With rev-vdW-DF2, we obtain for Cd$_{3}$ZnTe$_{4}$ (cadmium zinc telluride) (No. 38) a volume of the conventional unit cell of 538.2 Å³, a number of formula units Z of 2 and a volume per atom of 33.64 Å³.
With r²SCAN+D3(BJ), we obtain for HgNO$_{3}$I (No. 62) a volume of the conventional unit cell (24 atoms) of 487.6 Å³ and a volume per atom of 20.32 Å³.
With r2SCAN, we obtain for Y2PdGa (P4/mmm) a conventional cell volume (Z = 1) of 88.60 Å³ and a volume per atom of 22.15 Å³.
With MACE-MPA-0 (machine-learned potential), we obtain for CaAgInSe$_{3}$ (calcium silver indium selenide) (No. 8) a unit cell volume of 376.1 Å³, a number of atoms in the cell of 12 and a volume per atom of 31.34 Å³.